VBiK2O6 (Pnma), temperature: 900, bands: hse06, doping: 19 by Boltzmann transport with scattering in proportion to the density of states (r2SCAN's bands fitted to HSE06's, with spin-orbit coupling) => Seebeck coefficient at 900 K and an electron concentration of 10¹⁹ cm⁻³ (scattering rate proportional to the DOS) -537 uV/K, p-type Seebeck coefficient S (10¹⁹ cm⁻³, 900 K, DOS-proportional scattering) 703 uV/K